With DFT-r2SCAN, we obtain for pentatitanium trisilicide (P6₃/mcm, hexagonal) a unit cell volume of 245.3 Å³ and a number of atoms in the cell of 16.
Calculations on PbMn₃ (Pm-3m, cubic) with DFT-PBEsol (remark: not the ground state) yield a unit-cell volume (Z = 1) of 57.63 Å³.
Calculations on CaCuSb (F-43m) with r2SCAN+D4 yield a unit cell volume (12 atoms) of 272.8 Å³.
Calculations on Cr₄CoMnO₈ (F-43m, cubic) with PBE+U yield a volume of the unit cell (Z = 4) of 620.5 Å³.
Calculations on KCs₄ClI₄ (Immm, orthorhombic) with DFT-r2SCAN yield a unit-cell volume of 1069 Å³ and a number of formula units Z of 2.
Calculations on BeZn3S4 (I-42m) with DFT-r2SCAN yield a volume of the conventional unit cell of 290.3 Å³, a number of formula units Z of 2 and a volume per atom of 18.15 Å³.
Calculations on Sb₆S₄Te₅ (Cm, monoclinic) with r2SCAN+D3(BJ) yield a unit cell volume (30 atoms) of 875.7 Å³.
Calculations on Ba₄PSe₂Cl (P2/m, monoclinic) with r2SCAN+rVV10 yield a volume of the unit cell (Z = 1) of 282.3 Å³.
With r2SCAN+D4, we obtain for scandium oxyhydroxide (Cmc2₁, orthorhombic) a unit cell volume (16 atoms) of 168.0 Å³.
Calculations on rubidium manganese fluoride (P6₃/mmc, hexagonal) with r2SCAN+U yield a volume of the unit cell of 173.3 Å³, a number of formula units Z of 2 and a volume per atom of 17.33 Å³.
With DFT-HSE06, we obtain for Al₂PtIr₂FeTi₂ (P-4m2, tetragonal) a unit-cell volume (Z = 1) of 110.9 Å³.
With r2SCAN+U+rVV10, we obtain for NaTlV2Cl8 (R-3) a cell volume V (hexagonal axes, Z = 3) of 958.3 Å³.
With DFT-r2SCAN, we obtain for YAlO3 (Imma) a unit cell volume of 202.3 Å³, a number of atoms in the cell of 20 and a volume per atom of 10.12 Å³.
With WC, we obtain for Ta₂Hf (Fd-3m, cubic) a unit cell volume of 467.0 Å³, a number of formula units Z of 8 and a volume per atom of 19.46 Å³.
With PET-OMat-S (machine-learned potential), we obtain for TaGeSi (P3212) a cell volume V of 140.1 Å³ and a number of atoms in the cell of 9.
Calculations on Pt5Ru2Al7 (Cmmm) with PET-OMat-S (machine-learned potential) yield a unit-cell volume of 399.6 Å³, a number of formula units Z of 2 and a volume per atom of 14.27 Å³.
With DFT-r2SCAN, we obtain for Zn₃CuHf₄ (P4/mmm, tetragonal) a conventional cell volume (8 atoms) of 139.5 Å³.
Calculations on ZnNbTi₂ (Fm-3m, cubic) with DFT-r2SCAN yield a conventional cell volume (Z = 4) of 259.6 Å³ and a volume per atom of 16.22 Å³.
With PBEsol+D3(BJ), we obtain for AlInS₃ (Cmc2₁, orthorhombic) a volume of the unit cell of 426.5 Å³ and a number of formula units Z of 4.
With MACE-MPA-0 (machine-learned potential), we obtain for Ti3CoSi4 (Pm) a volume of the conventional unit cell of 111.1 Å³ and a number of atoms in the cell of 8.
Calculations on Zn2InAl3Se8 (P-4) with r2SCAN+rVV10 yield a unit-cell volume of 342.7 Å³ and a number of atoms in the cell of 14.
Calculations on Sn₃Cd₃Se₂Te₄ (C2/m, monoclinic) with DFT (LDA) yield a unit cell volume (Z = 2) of 645.4 Å³ and a volume per atom of 26.89 Å³.
With r2SCAN+rVV10, we obtain for YPSe₃ (Pnma, orthorhombic) a volume of the conventional unit cell of 528.0 Å³ and a number of atoms in the cell of 20.
Calculations on Np₃TlNa₂Te₆ (C2/m, monoclinic) with r2SCAN+rVV10 yield a volume of the conventional unit cell (24 atoms) of 816.7 Å³.